DFT results

formula & symmetry & system & method & remark & result \\
\hline
ScAgO$_{2}$ & P6$_{3}$/mmc & (0001)-plane biaxial strain: -1% & vdW-DF-cx & - & harmonic mean of the directional hole effective masses 1.459 m_0; strain energy 1.970 meV per atom; average in-plane stress (tensile positive) -2.380 GPa \\
CaZn$_{2}$As$_{2}$ & P$\bar{3}$m1 & -3% equibiaxial strain in (0001), other strain components zero & DFT-PBEsol & - & harmonic mean of the directional hole effective masses 0.155 m_0; strain energy 22.36 meV per atom; average in-plane stress (tensile positive) -6.095 GPa \\
Pb$_{5}$S$_{4}$Se & R$\bar{3}$m & - & DFT-r2SCAN & doubtful & harmonic mean of the directional hole effective masses 0.146 m_0 \\
C$_{5}$H$_{5}$NO & P4$_{1}$2$_{1}$2 & - & rVV10 & - & harmonic mean of the directional hole effective masses 3.584 m_0 \\
Pb2CdO2I2 & C2/m & - & r2SCAN+rVV10 & - & harmonic mean of the directional hole effective masses 1.074 m_0 \\
C$_{6}$H$_{4}$ClNO & P2$_{1}$ & (100)-plane biaxial strain: -2% & rVV10 & - & harmonic mean of the directional hole effective masses 2.010 m_0; strain energy 0.593 meV per atom; average in-plane stress (tensile positive) -0.462 GPa \\
InBN$_{2}$ & C2/m & - & r2SCAN+rVV10 & doubtful & harmonic mean of the directional hole effective masses 1.305 m_0 \\
KBaP & F$\bar{4}$3m & - & DFT-r2SCAN & doubtful & harmonic mean of the directional hole effective masses 1.333 m_0 \\
NaCuH$_{2}$S$_{2}$ & Pm & - & DFT-r2SCAN & - & harmonic mean of the directional hole effective masses 0.688 m_0 \\
Ge$_{4}$SSe$_{3}$ & Pm & uniaxial strain ε = -2% along [010] & mBJ & - & harmonic mean of the directional hole effective masses 0.991 m_0 \\
La$_{4}$Y$_{2}$O$_{9}$ & P3m1 & - & DFT-PBEsol & doubtful & harmonic mean of the directional hole effective masses 3.881 m_0 \\
BaSrAuSb & F$\bar{4}$3m & - & DFT-PBEsol & - & harmonic mean of the directional hole effective masses 0.237 m_0; modulus of rigidity (Hill average) 20.31 GPa; modulus of elasticity (Hill average) 52.08 GPa; c$_{11}$ 75.35 GPa; c$_{12}$ 22.10 GPa \\
BeSnPSb & Cc & - & DFT-r2SCAN & - & harmonic mean of the directional hole effective masses 0.149 m_0; modulus of rigidity (Hill average) 43.55 GPa; modulus of elasticity (Hill average) 106.4 GPa; ν$_{VRH}$ 0.222; polycrystalline longitudinal sound velocity 4.974 km s⁻¹ \\
Au$_{3}$NbSeTe$_{3}$ & R3m & - & DFT-r2SCAN & - & harmonic mean of the directional hole effective masses 0.305 m_0 \\
CdZn$_{2}$In$_{2}$O$_{6}$ & R3m & - & r2SCAN+D3(BJ)-ATM & - & harmonic mean of the directional hole effective masses 1.360 m_0 \\
Sr$_{5}$Bi$_{2}$OSe & P4/mmm & - & SG4 & - & harmonic mean of the directional hole effective masses 0.155 m_0; modulus of rigidity (Hill average) 26.31 GPa; modulus of elasticity (Hill average) 64.94 GPa; c$_{11}$ 82.65 GPa; c$_{12}$ 19.70 GPa \\
Cs$_{2}$NaYbF$_{6}$ & Fm$\bar{3}$m & - & r2SCAN+rVV10 & doubtful & harmonic mean of the directional hole effective masses 6.874 m_0 \\
alpha-PbO2-type SnO$_{2}$ & - & (100)-plane biaxial strain: -3% & DFT-PBEsol & - & harmonic mean of the directional hole effective masses 1.275 m_0; median energy of optical excitations 8.525 eV; strain energy 15.35 meV per atom; average in-plane stress (tensile positive) -6.771 GPa \\
HfOHI & R-3m & - & rVV10 & - & harmonic mean of the directional hole effective masses 0.513 m_0; modulus of rigidity (Hill average) 25.10 GPa; modulus of elasticity (Hill average) 65.33 GPa; c$_{11}$ 155.1 GPa; c$_{12}$ 61.22 GPa \\
ZrIrSb & F-43m & - & DFT (LDA) & - & harmonic mean of the directional hole effective masses 0.367 m_0; modulus of rigidity (Hill average) 80.43 GPa; modulus of elasticity (Hill average) 210.4 GPa; c$_{11}$ 281.1 GPa; c$_{12}$ 133.3 GPa \\
NaK$_{2}$Br$_{3}$ & I4/mmm & - & DFT (LDA) & - & harmonic mean of the directional hole effective masses 1.137 m_0; modulus of rigidity (Hill average) 11.00 GPa; modulus of elasticity (Hill average) 28.56 GPa; c$_{11}$ 37.66 GPa; c$_{12}$ 26.63 GPa \\
CsInSe & P4/nmm & - & DFT-PBEsol & doubtful & harmonic mean of the directional hole effective masses 1.075 m_0 \\
Ba$_{3}$WO$_{6}$ & R$\bar{3}$ & - & DFT-PBEsol & doubtful & harmonic mean of the directional hole effective masses 3.930 m_0 \\
SrPbH$_{2}$O$_{2}$ClBr & P3m1 & superlattice with 1/1 periodicity & TASK & - & harmonic mean of the directional hole effective masses 2.040 m_0; median energy of optical excitations 10.25 eV \\